First-principles data

We ran a dielectric-dependent hybrid + spin-orbit coupling on the interface of KTaO₃ with PbTiO₃ grown on SrTiO₃(001) and found that its hole barrier from the first layer into the second is -1.311 eV, its computed first layer's gap is 3.854 eV and its computed second layer's gap is 2.410 eV.
When Ca₂Pt₂InGe₃ (calcium platinum indium germanide) in Cm is calculated with DFT (r2SCAN), the reflectance (450 nm) is 47 %, the reflectance (550 nm) is 47 %, the reflectance (633 nm) is 46 % and the reflectance (650 nm) is 46 %.
When PrOs₂ intermetallic in Fd-3m is calculated with DFT (r2SCAN), the mean Bader charge (Pr) is 1.48 e and the mean Bader charge (Os) is -0.74 e.
When magnesium on the gallium site (Mg_{Ga}) in β-GaAlO₃ is calculated with r2SCAN with HSE06 band edges (remark: further charges may be stable), the transition level above valence band (0/-1) is 1.56 eV and the transition level below conduction band (0/-1) is 3.58 eV.